According to vdW-DF3-opt2, CdSrRb2Sb2 (P-4m2) has a unit cell volume of 228.2 Å³, a number of formula units Z of 1 and a volume per atom of 38.04 Å³.

According to SevenNet-0 (machine-learned potential), FeVTa4 (C2/m) has a unit cell volume of 194.7 Å³ and a number of atoms in the cell of 12.

According to r²SCAN, Ba2Ag4InGe3 (P-4m2) has a volume of the unit cell (10 atoms) of 239.3 Å³.

At the GGA-PBEsol level, Nb3C2 (R-3c) shows a volume of the conventional unit cell (hexagonal axes) of 382.3 Å³ and a number of atoms in the cell of 30.

At the r²SCAN level, In2Ba3O5Cl2 (I4/mmm) shows a cell volume V of 454.8 Å³ and a number of formula units Z of 2.

According to r²SCAN+rVV10, rock-salt TaC (Fm-3m) has a cell volume of 88.40 Å³, a number of formula units Z of 4 and a volume per atom of 11.05 Å³.

At the r²SCAN+rVV10 level, Bi4Ag3La3 (I-43d) shows a unit cell volume (Z = 4) of 1109 Å³ and a volume per atom of 27.73 Å³.

According to BLYP, NaHf2N3 (P-3m1) has a volume of the conventional unit cell (6 atoms) of 78.81 Å³ and a volume per atom of 13.14 Å³.